Calculated properties

Sc4Bi3Te (Cmmm), interstitial N atom by r2SCAN+rVV10 -> volume occupied by a single inserted N atom 13.0 Å^3, ΔM_tot of the cell on adding one N atom 0.00 Bohr magnetons